| Formula | Space group | System | Functional | Remark | Formation energy from the elements [eV atom⁻¹] | experiment |
|---|---|---|---|---|---|---|
| monoclinic PtTe5 | P2_1/m, No. 11 | - | r2SCAN+rVV10 | - | -0.11 | - |
| tetragonal CaCuSF | P4/nmm, No. 129 | - | r²SCAN | - | -2.29 | - |
| hexagonal W3VS8 | P-6m2, No. 187 | - | rev-vdW-DF2 | - | -0.99 | - |
| ScAlO3 perovskite | Pnma | - | HSE06 | - | -3.42 | - |
| monoclinic CrV2O6 | Pc, No. 7 | - | r2SCAN+U | - | -2.37 | - |
| monoclinic ordered GeSe0.5Te0.5 | P2_1/m, No. 11 | two-dimensional crystal, layer count 1 | optPBE-vdW | doubtful: it includes the strain energy of another functional's geometry | -0.09 | - |
| hexagonal Zr6ZnSb2 | P-62m, No. 189 | - | vdW-DF2 | - | -0.37 | - |
| UPd5Ag2 | I4/mmm | - | r²SCAN | - | -0.41 | - |
| monoclinic Rb2PuF7 | C2/c, No. 15 | - | r2SCAN+U | - | -3.31 | - |
| orthorhombic Ru2ZnSi | Cmcm, No. 63 | - | r²SCAN | - | -0.37 | - |
| rhombohedral ScFeO3 | R-3c, No. 167 | - | SOGGA | - | -2.28 | - |
| monoclinic Y2LuScS6 | C2/m, No. 12 | - | LDA | - | -2.23 | - |
| YCu3Al2 | Cmmm | - | BLYP | doubtful: it includes the strain energy of another functional's geometry | -0.44 | - |
| Fe3Pd4 | C2/m | - | HSE06 | - | -0.31 | - |
| tetragonal IrRhSn4 | P4/mmm, No. 123 | - | HSE06 | doubtful: it includes the strain energy of another functional's geometry | -0.45 | - |
| B2 yttrium antimonide | - | - | RPA@r2SCAN | - | -0.94 | YSb (NaCl type, Fm-3m): formation enthalpy -50 kcal/mol |